Simulation summary

Compound & Symmetry & Case & Method & Remark & Result \\
\hline
Ag$_{2}$HgSiS$_{4}$ & Pmn2$_{1}$ & hole carriers & r²SCAN + SOC & The undoped crystal's own electrons and holes change the coefficient by 10 μV/K or more up to 10¹⁸ per cm³ at 900 K, and the second set's often at heavier doping and lower temperature too. Those values hang on the gap, and on giving electrons and holes the same relaxation time. r2SCAN usually makes a gap too narrow. HSE06 gives these bands a gap of 1.65 eV & S (900 K, doping 1e+18 cm⁻³) 547 μV K⁻¹; S (900 K, doping 1e+19 cm⁻³) 484 μV K⁻¹; S (900 K, doping 1e+20 cm⁻³) 292 μV K⁻¹; S (900 K, doping 1e+21 cm⁻³) 128 μV K⁻¹ \\
SrMg5Sb4 & P-3m1 & holes & HSE06 + SOC & - & S (900 K, doping 1e+19 cm⁻³) 337 μV K⁻¹; S (900 K, doping 1e+20 cm⁻³) 178 μV K⁻¹; S (900 K, doping 1e+21 cm⁻³) 63 μV K⁻¹ \\
Tl$_{3}$BiCl$_{6}$ & P4$_{2}$/m & n-type conduction & HSE06 + SOC & - & S (900 K, doping 1e+18 cm⁻³) -622 μV K⁻¹; S (900 K, doping 1e+19 cm⁻³) -424 μV K⁻¹; S (900 K, doping 1e+20 cm⁻³) -232 μV K⁻¹; S (900 K, doping 1e+21 cm⁻³) -65 μV K⁻¹ \\
double perovskite Ba$_{2}$ZnMoO$_{6}$ & - & n-type conduction & r²SCAN + SOC & - & S (900 K, doping 1e+18 cm⁻³) -785 μV K⁻¹; S (900 K, doping 1e+19 cm⁻³) -587 μV K⁻¹; S (900 K, doping 1e+20 cm⁻³) -389 μV K⁻¹; S (900 K, doping 1e+21 cm⁻³) -194 μV K⁻¹ \\